Q: What does r²SCAN+D3(BJ) give for BeRbK3Sb2 [R3m] (remark: without LO-TO splitting)?
A: The highest zone-center phonon is 725 cm-1.

Task: estimate the DFT-PBEsol result for IrNi2Si6 [I4/mmm].
Answer: formation energy -0.5 eV/atom

Q: What does DFT (r2SCAN) give for weberite-type TaY3O7 [C2221]?
A: The bulk modulus is 148 GPa.

Task: estimate the r²SCAN+U result for CuFeO5P [Pnma].
Answer: vibrational free energy (50 K) 83 meV/atom, vibrational free energy (100 K) 82 meV/atom, vibrational free energy (200 K) 75 meV/atom, vibrational free energy (298 K) 60 meV/atom, vibrational free energy (600 K) -16 meV/atom and vibrational free energy (1000 K) -169 meV/atom

Q: What does r²SCAN+DMFT at 600 K with a fixed double counting give for Cu3Co2Y [Pmma] (double counting: fixed, bands: r2scan, kelvin: 600)?
A: The magnetic ions' share of the states at the poorer edge of the gap by DMFT, taken as 0 if there is no gap or a wide band sets it is 0.00 %.

Task: estimate the DFT-PBEsol result for Cr2AlB [P63/mmc].
Answer: volume 11 Å³/atom

Task: estimate the DFT (r2SCAN) result for Al2Ag4MgSr [R-3m].
Answer: mean Bader charge (Sr) 1.39 e, mean Bader charge (Mg) 1.59 e, mean Bader charge (Ag) -1.14 e and mean Bader charge (Al) 0.79 e

Q: What does r²SCAN+U give for sodium manganese dioxide [Pmmn]?
A: The energy above hull is 0.0 meV/atom and the density is 4.23 g/cm³.
When it is measured, the density is 4.2 g/cm³ (β).

Q: What does DFT (r2SCAN) give for SnNi2Hf2 [P42/mnm]?
A: The width of the hyperbolic range of photon energy is 0.00 eV, the chroma C* is 3, the lightness L* is 79, the redness a* is 2, the yellowness b* is 3 and the least plasma energy over polarisations is 2.18 eV.

Q: What does DFT (r2SCAN) give for Rh4Mn3V [Pmmm]?
A: The volume is 14 Å³/atom.

Q: What does r²SCAN+rVV10 with HSE06 band edges give for Fdd2 PdF4(110) on Fd-3m Si(111)?
A: The valence offset (film less substrate) is -1.40 eV and the conduction offset (film less substrate) is 0.44 eV.

Task: estimate the sX-LDA result for TlO4Br(001) [Pnma] (thickness t = 11.4 Å).
Answer: theoretical smallest direct gap 4.807 eV

Task: estimate the PBEsol+DMFT result for Cu4MnMgSi2S8 [Pm].
Answer: largest lasting moment of a d shell in the paramagnet 4.790 μB and largest instantaneous moment of a d shell 4.813 μB

Task: estimate the DFT (r2SCAN) result for AlAgSc4 [C2/m].
Answer: plasma frequency 2.84 eV, rms Fermi velocity 3.24 ×10⁵ m/s, resistivity times mean free path 21.4 ×10⁻¹⁶ Ω m², lowest plasma frequency 2.36 eV, highest plasma frequency 3.40 eV and resistivity times mean free path along best axis 16.6 ×10⁻¹⁶ Ω m²

Task: estimate the DFT (r2SCAN) result for aluminum monoxycarbide [I-42d] (+2% uniaxial strain parallel to [100]) (remark: doubtful: two programs disagree under PBEsol).
Answer: lattice thermal conductivity along the c axis at 300 K 42.28 W/(m K)

Task: estimate the hybrid DFT (HSE06) result for In2BSbAs2 [Imm2] (+1% uniaxial strain along [100], other dimensions held).
Answer: density of states within about 0.2 eV of the Fermi level 0.044 states/eV per atom